Formula & Space group & Theory & Shear modulus [GPa] & Modulus of elasticity [GPa] & Poisson's ratio σ & ρ [g cm⁻³] & Bulk modulus of elasticity [GPa] & Elastic anisotropy (universal index) \\
\hline
CrAg₂BaS₄ & I222, No. 23 & r²SCAN & 15.6 & 41.8 & 0.34 & 4.72 & 41.1 & 0.43 \\
Mg10Si3O14F4 & Pnnm & r²SCAN & 99.2 & 245 & 0.23 & 3.44 & 153 & 0.01 \\